Calculated properties

Heusler VNi2Ga; PBEsol; cell volume: 187.5 Å³; number of atoms in the cell: 16; volume per atom: 11.72 Å³
LiSi2N3 [Cmc21, orthorhombic]; LDA; cell volume (Z = 4): 228.6 Å³; volume per atom: 9.526 Å³
orthorhombic palladium monogermanide; SevenNet-0 (machine-learned potential); cell volume (Z = 4): 133.1 Å³
LaNiAgGa [R3m, rhombohedral]; HSE06; cell volume (hexagonal axes, Z = 3): 247.8 Å³
tin triphosphide (SnP3) [R-3m, rhombohedral]; SevenNet-l3i5 (machine-learned potential); cell volume (hexagonal axes): 520.4 Å³; number of formula units Z: 6
TiTa7 [P4/mmm, tetragonal]; r2SCAN; cell volume (Z = 1): 143.3 Å³
SmRu2Al2B [P4/mmm, tetragonal]; r2SCAN; cell volume (Z = 1): 96.72 Å³; volume per atom: 16.12 Å³
Pt2CuGa [Fm-3m]; LDA; cell volume (Z = 4): 216.1 Å³
Pb12O17 [P2/m, monoclinic]; PBEsol; cell volume: 1006 Å³; number of atoms in the cell: 58
C13H12BrN3O4 [Cc]; r2SCAN+rVV10; cell volume (Z = 4): 1342 Å³
NbPt4Pd2 [C2/m, monoclinic]; r2SCAN; cell volume (Z = 2): 214.9 Å³
BiAlSe2F4 [P21, monoclinic]; r2SCAN+rVV10; cell volume (16 atoms): 277.6 Å³; volume per atom: 17.35 Å³
Na3AlGa2O6 [C2/m]; r2SCAN; cell volume (Z = 2): 238.5 Å³
lithium metaaluminate (LiAlO2) [R3m, rhombohedral]; r2SCAN; cell volume (hexagonal axes, Z = 3): 120.1 Å³; volume per atom: 10.01 Å³
AuGaSe2 [I-42d, tetragonal]; B1WC; cell volume: 381.3 Å³; number of formula units Z: 4
Fe5Ir [Cmmm, orthorhombic]; r2SCAN; cell volume (12 atoms): 148.7 Å³
AgMg2F5 [Cmmm, orthorhombic]; HSE06; cell volume: 193.8 Å³; number of atoms in the cell: 16; volume per atom: 12.11 Å³
Ta5Ti3 [Im-3m, cubic]; HSE06; cell volume (16 atoms): 281.9 Å³
TaMo [Pm-3m]; r2SCAN; cell volume: 33.43 Å³; number of atoms in the cell: 2
Rb2Na2AuBr2Cl [P2/m, monoclinic]; PBEsol; cell volume (Z = 1): 264.4 Å³
NiPtO2 [R-3m, rhombohedral]; r2SCAN; cell volume (hexagonal axes): 127.7 Å³; number of atoms in the cell: 12
PtAlPb [F-43m, cubic]; PBEsol+SOC; cell volume (Z = 4): 250.1 Å³; volume per atom: 20.84 Å³
Zr2NiSb [Amm2, orthorhombic]; HSE06; cell volume: 156.4 Å³; number of formula units Z: 2
CdZnSc4O8 [F-43m, cubic]; PET-OMAD-S (machine-learned potential); cell volume: 690.1 Å³; number of formula units Z: 4; volume per atom: 12.32 Å³